formula; symmetry; case; experimental value; functional; result
La4AuO7; C2/m, monoclinic; -; -; r2SCAN meta-GGA; "interband ε_2 at 0.5 eV 0.00; interband ε_2 at 0.75 eV 0.00; interband ε_2 at 1 eV 0.00; interband ε_2 at 1.25 eV 0.00; interband ε_2 at 1.5 eV 0.00; interband ε_2 at 2 eV 0.03"
NiGeSe; P213, cubic; -; -; r2SCAN meta-GGA; "elastic shear modulus 71 GPa; Young's modulus E 175 GPa"
2H-MoS2; P63/mmc; C on S's site next to Cl on S's site; -; HSE06 hybrid DFT; "total spin moment for q = +1 0 μB; total spin moment for q = 0 1 μB; total spin moment for q = -1 0 μB"
rock salt SnSe; -; (3 1 1)-oriented surface; SnSe (Pnma): work function = 3.9 eV; r2SCAN+rVV10; work function 4.0 eV
NaSbP2S6; P21, monoclinic; -; -; r2SCAN meta-GGA; "m_e* along b 1.8 m₀; electron effective mass at 11° from [10−1] 5.4 m₀; electron effective mass at 10° from [101] 8.9 m₀"
NdScO3; Pnma, orthorhombic; -; -; r2SCAN+D4; "c33 297 GPa; c44 91.1 GPa; c66 108 GPa"
LiPVO4F; P-1, triclinic; Sn at the P position, 1 in 4; -; HSE06 hybrid DFT; "calculated energy gap between occupied and unoccupied states 2.525 eV; M_tot per cell 7 μB; maximum local spin moment 1.633 μB"
NpPu2F11; Ibam, orthorhombic; -; -; r2SCAN+U; current spin polarization 100 %